Simulation summary

## NaLiTi2O4 (P1)
r²SCAN+U shifted to the HSE06 gap results
refractive index at 589 nm (perpendicular to the ab plane): 1.93
refractive index at 589 nm (at 26° from a): 2.30
refractive index at 589 nm (at 26° from b): 2.68